Simulation summary

orthorhombic Sc2Cu2Ga3 (Cmcm, #63) was studied in r²SCAN, where its calculated band-gap energy equals 0.00 eV.